Computed values

At the DFT-r2SCAN level, Mn$_{5}$B$_{6}$ (Cmmm) shows a CIELAB lightness of 77, an a* value of 0.00, a CIE b* of 3 and a C* of 3. At the HSE06+SOC level, In$_{2}$Sr (P6$_{3}$/mmc) shows an undoped a-axis Seebeck coefficient at 300 K of -29 uV/K, an undoped a-axis Seebeck coefficient at 600 K of -51 uV/K, an undoped a-axis Seebeck coefficient at 900 K of -66 uV/K, a thermopower S (undoped, c direction, 300 K) of 13 uV/K, a thermopower S (undoped, c direction, 600 K) of 14 uV/K and a thermopower S (undoped, c direction, 900 K) of 12 uV/K. According to DFT-r2SCAN, AuPd$_{5}$Y$_{2}$ (I4/mmm) has a 4d-projected electron count per Y site in the occupied bands of 2.0, a mean energy of the filled yttrium 4d states measured from the Fermi level of -3.04 eV, a 4d-projected electron count per Pd site in the occupied bands of 9.3, a mean energy of the filled palladium 4d states measured from the Fermi level of -2.81 eV, a 5d-projected electron count per Au site in the occupied bands of 9.6 and a mean energy of the filled gold 5d states measured from the Fermi level of -4.95 eV. At the DFT-r2SCAN level, MoIr$_{2}$Si (P4/mmm) shows an interband imaginary permittivity ε″ at 0.5 eV of 41, an interband imaginary permittivity ε″ at 0.75 eV of 25, an interband imaginary permittivity ε″ at 1 eV of 50, an interband imaginary permittivity ε″ at 1.25 eV of 29, an interband imaginary permittivity ε″ at 1.5 eV of 25 and an interband imaginary permittivity ε″ at 2 eV of 23. At the r²SCAN+rVV10 level, a neutral Zn vacancy (V$_\text{Zn}$) in ZnCdSe$_{2}$ (I-42d) (Zn-rich) shows a formation energy before geometry optimization of 4.04 eV and a ΔM$_{net}$ of 0.0 μ_B. At the r²SCAN+rVV10 level, Cr$_{2}$Tl$_{3}$SbSe$_{6}$ (C2/m) shows an abs(m$_{spin}$) on Cr (SOC) of 2.99 μ_B and a net spin moment with SOC of 5.98 μB per formula unit. According to r²SCAN+rVV10, Fm-3m LiCl(100) on P2/c ScTaO4(110) has a W$_{sep}$ of 0.380 J m-2, a shortest interatomic distance across the interface of 1.98 Å and an interfacial dipole energy of 0.203 eV. At the DFT-r2SCAN level, ScAg4 on Ga2AsP(001) shows an interfacial energy of 0.15 J m-2. According to DFT-r2SCAN, Pd3CuAs (P21/m) has a size of the As NMR quadrupolar coupling C$_{Q}$ of 57.0 MHz and a highest pure quadrupole resonance frequency of arsenic of 29.9 MHz. According to HSE06+SOC, valence-band holes in Nb$_{3}$InO$_{9}$ (P2$_{1}$) (remark: The holes are so heavy that they may hop rather than move in bands, which the calculation assumes) has a Seebeck coefficient S at T = 600 K and doping concentration 1e+18 cm⁻³ of 830 uV/K, a Seebeck coefficient S at T = 600 K and doping concentration 1e+19 cm⁻³ of 632 uV/K, a Seebeck coefficient S at T = 600 K and doping concentration 1e+20 cm⁻³ of 434 uV/K and a Seebeck coefficient S at T = 600 K and doping concentration 1e+21 cm⁻³ of 236 uV/K. According to DFT-r2SCAN, SnZn$_{6}$Ca$_{12}$ (Im-3) has a density of states at the Fermi level with spin-orbit coupling of 0.51 per eV per atom. According to DFT-r2SCAN, V$_{2}$Nb$_{4}$C$_{3}$P$_{3}$ (C2/c) has a worst-axis ρ$_{0λ}$ of 17.5 ×10⁻¹⁶ Ω m². At the r²SCAN+rVV10 with HSE06 band edges level, the Ta$_{3}$N$_{5}$(011)/Fe(110) interface shows an n-type Schottky barrier of 0.26 eV. According to r²SCAN+rVV10 with HSE06 band edges, TbN(100) (Fm-3m) on BaTiO$_{3}$(100) (P4mm) (remark: 4f levels left out) has a ΔE$_{v}$ (TbN relative to BaTiO$_{3}$) of 1.49 eV and a ΔE$_{c}$ (TbN relative to BaTiO$_{3}$) of -1.06 eV. According to DFT-r2SCAN, RuZrSi (Pnma) has a worst-axis ρ$_{0λ}$ of 41.3 ×10⁻¹⁶ Ω m². According to r²SCAN+rVV10, AcTeBr (Pnma) has a volume per atom of 32.8 Å^3/atom.